First-principles data

[r2SCAN] orthorhombic HgAu6Rb3 (Cmmm, orthorhombic): total magnetic moment = 0.00 μB/formula unit
[r2SCAN] monoclinic CuLi3S8 (P21/c, monoclinic): total magnetic moment = 1.30 μB per formula unit
[r²SCAN+rVV10] GaVI2Br (Pnma): total magnetic moment per formula unit = 0.00 μB
[TM] Ti2Cr2Al7Ga5 (I-42m) (remark: another spin order may be lower): total magnetic moment per formula unit = 3.97 μB
[PBE] tetragonal Cu2BaSi2 (I4/mmm, tetragonal): total spin moment per formula unit = 0.00 μB
[r2SCAN] rhombohedral WIn2N4 (R-3, rhombohedral): magnetic moment = 0.00 μB/formula unit
[r2SCAN] CrP2Se6 (R3): total magnetic moment per formula unit = 1.96 μB
[r2SCAN] Al2Te3 (Cc): net magnetic moment = 0.00 μB/formula unit
[r²SCAN+rVV10] hexagonal PtCs5As2 (P63/mmc, hexagonal): net moment = 0.99 μB/formula unit
[r2SCAN] hexagonal Mg3Ca4H14 (P-62m, hexagonal): total magnetic moment per formula unit = 0.00 μB
[r2SCAN] tetragonal actinium oxide (I-42d, tetragonal): M_tot per f.u. = 0.00 μB
[HSEsol] tetragonal Fe2Sr3O4Cl2 (I4/mmm, tetragonal) (remark: other calculations of this phase find no net moment): net magnetisation = 8.00 μB per formula unit